[DFT-HSE06] C7H2N4O4 in P21/c: calculated band gap = 2.19 eV
[DFT-r2SCAN] InGa3PSb3 in P3m1, #156, +2% [0001] uniaxial strain, lateral dimensions fixed: lowest optical phonon at the zone centre (negative if imaginary) = 33.83 cm⁻¹
[r2SCAN+U] Sr2NiTeO6 in Fm-3m, #225: nearest neighbours (Te–O) = 1.91 Å, nearest neighbours (Ni–O) = 2.05 Å, nearest neighbours (Sr–O) = 2.80 Å
[DFT-r2SCAN] sodium lithium technetium oxide NaLi2TcO4 in I-42m, #121: hole mass (in the ab plane) = 10 m_e, hole mass (along c) = 5.2 m_e
[DFT-r2SCAN] KNbO3 (potassium niobate) in Amm2, #38, (010) slab, half a layer of O termination above KNbO, from the bulk band edges: surface electron affinity = 4.32 eV
[DFT-r2SCAN] Ba2OS in R-3m, #166: calculated band gap = 2.43 eV
[DFT-r2SCAN] Ti2FeRh in P4/mmm: unscreened plasma energy of free electrons = 4.90 eV, least unscreened plasma energy over polarisations = 4.82 eV, lowest plasmon = 13.19 eV, plasmonic quality −ε1/ε2 at 633 nm = 0.02, sunlight absorbed by an opaque piece = 42 %, daylight through a 10 nm film = 23 %
[r2SCAN+rVV10] Ba2La2Sb2O in I4/mmm, #139: absorption of a small sphere in water (400 to 700 nm) = 12 μm²/μm³, absorption of a small sphere in water (700 to 1350 nm) = 9.1 μm²/μm³
[DFT-r2SCAN] Pt3Cu4Au in I4/mmm: mean Bader charge (Pt) = -0.43 e, mean Bader charge (Cu) = 0.40 e, mean Bader charge (Au) = -0.30 e
[DFT-r2SCAN] fergusonite samarium niobate: shear modulus = 57 GPa, Young's modulus = 151 GPa
[DFT-r2SCAN] Ru2AuGa3 intermetallic in P4/mmm, #123: states at the Fermi level = 0.26 per eV per atom
[DFT-r2SCAN] copper gallium germanide Cu8GaGe2 in Immm, #71: calculated band gap = 0.00 eV